We ran DFT (r2SCAN) on MnAu4Bi in P4/mmm and found that its density of states at the Fermi energy is 0.31 per eV per atom.